Computed values

crystal & space group & case & method & remark & result \\
\hline
Mg2Ge3O8 & C2/m & Mg_Ge, 2a site at (0, 0, 0) & r2SCAN with HSE06 band edges & further charges may be stable & (−/2−) charge transition level above the VBM 2.08 eV; (−/2−) charge transition level below the CBM 3.24 eV \\
(11-20)-oriented Hf3Co2NiSi3 surface & P3m1 & 3.9 Å thick film & DFT (r2SCAN) & - & work function Φ 3.45 eV \\
In9GaSn2 & Pmmm & - & DFT (r2SCAN) & - & shear modulus 5.7 GPa; modulus of elasticity in tension 16.5 GPa; ν 0.44; calculated density 7.17 g/cm³; bulk modulus 43.6 GPa; Ranganathan–Ostoja-Starzewski anisotropy index 7.1 \\
Y4ZrRh5 & P4/mmm & - & DFT (r2SCAN) & - & absorptive part of the interband relative permittivity at 3 eV 9.8; absorptive part of the interband relative permittivity at 5 eV 9.9 \\